With r²SCAN+rVV10, we obtain for Pn-3m SiC2N4(100) on P2/c YTaO4(11-1) a closest atomic contact across the interface of 1.62 angstrom.
Calculations on the Al(110)/Li2S(111) interface with r²SCAN+rVV10 yield a closest atomic contact across the interface of 2.60 angstrom and a dipole-induced potential shift at the interface of 1.34 eV.
With r²SCAN+rVV10, we obtain for Pm-3m HoTl(111) on P21/c La2Si2O7(001) a closest atomic contact across the interface of 2.27 angstrom and a dipole-induced potential shift at the interface of 1.19 eV.
With r²SCAN+rVV10, we obtain for Pm-3m NdHg(110) on P213 FeSi(110) a closest atomic contact across the interface of 2.67 angstrom and a dipole-induced potential shift at the interface of -1.83 eV.
With r²SCAN+rVV10, we obtain for the MoN(10-10)/VFeSb(100) interface a closest atomic contact across the interface of 1.99 angstrom and a dipole-induced potential shift at the interface of 0.37 eV.
With r²SCAN+rVV10, we obtain for the Hf(10-11)/LiNbO2(0001) interface a closest atomic contact across the interface of 2.93 angstrom and a dipole-induced potential shift at the interface of 2.38 eV.
With r²SCAN+rVV10, we obtain for the ZrB12(100)/SbI3(0001) interface a closest atomic contact across the interface of 2.47 angstrom and a dipole-induced potential shift at the interface of -0.478 eV.
Calculations on the Al(100)/Te(10-10) interface with r²SCAN+rVV10 yield a closest atomic contact across the interface of 2.66 angstrom and a dipole-induced potential shift at the interface of -0.275 eV.
With r²SCAN+rVV10, we obtain for Fm-3m Pb(111) on P63/m Ba4Ta2O9(0001) a closest atomic contact across the interface of 2.36 angstrom and a dipole-induced potential shift at the interface of 2.74 eV.
With r²SCAN+rVV10, we obtain for the Na2O(111)/Si(111) interface, fit 2 a closest atomic contact across the interface of 3.00 angstrom.
With r²SCAN+rVV10, we obtain for the MoN(10-10)/rhombohedral CuAlO2(01-12) interface a closest atomic contact across the interface of 1.92 angstrom.
Calculations on P4/nmm Bi2OS2(001) on P-43m Cu3NbSe4(100) with r²SCAN+rVV10 yield a closest atomic contact across the interface of 2.20 angstrom.
Calculations on the TiC(100)/LaOBr(001) interface with r²SCAN+rVV10 yield a closest atomic contact across the interface of 3.02 angstrom and a dipole-induced potential shift at the interface of 0.61 eV.
Calculations on the TiAl(110)/Bi2O2Se(103) interface with r²SCAN+rVV10 yield a closest atomic contact across the interface of 1.87 angstrom.
Calculations on the CuAl2(110)/BaMg2Sb2(0001) interface with r²SCAN+rVV10 yield a closest atomic contact across the interface of 2.77 angstrom and a dipole-induced potential shift at the interface of 0.827 eV.
With r²SCAN+rVV10, we obtain for the Ta2Se(001)/cubic CdSe(110) interface a closest atomic contact across the interface of 3.48 angstrom and a dipole-induced potential shift at the interface of -0.650 eV.
Calculations on the YB12(100)/SrO(100) interface with r²SCAN+rVV10 yield a closest atomic contact across the interface of 1.52 angstrom and a dipole-induced potential shift at the interface of 4.25 eV.
With r²SCAN+rVV10, we obtain for the LuPd(110)/KPrTe2(10-14) interface a closest atomic contact across the interface of 3.03 angstrom and a dipole-induced potential shift at the interface of 0.27 eV.
Calculations on the MnGa(101)/rhombohedral MoS2(0001) interface with r²SCAN+rVV10 yield a closest atomic contact across the interface of 2.68 angstrom and a dipole-induced potential shift at the interface of -0.33 eV.
Calculations on the Ca(110)/LaCrO3(100) interface with r²SCAN+rVV10 yield a closest atomic contact across the interface of 2.29 angstrom and a dipole-induced potential shift at the interface of -0.15 eV.
With r²SCAN+rVV10, we obtain for the Ti5Si3(10-10)/AlF3(01-12) interface a closest atomic contact across the interface of 1.99 angstrom and a dipole-induced potential shift at the interface of -2.08 eV.
Calculations on the NiB(111)/CdF2(110) interface with r²SCAN+rVV10 yield a closest atomic contact across the interface of 1.40 angstrom and a dipole-induced potential shift at the interface of 0.765 eV.
Calculations on the Cu3Sn(001)/AlGaAs2(001) [zincblende (100)] interface with r²SCAN+rVV10 yield a closest atomic contact across the interface of 2.40 angstrom and a dipole-induced potential shift at the interface of -0.05 eV.
Calculations on Fm-3m Ag(100) on P63mc KSnAs(10-10) with r²SCAN+rVV10 yield a closest atomic contact across the interface of 2.77 angstrom and a dipole-induced potential shift at the interface of 1.32 eV.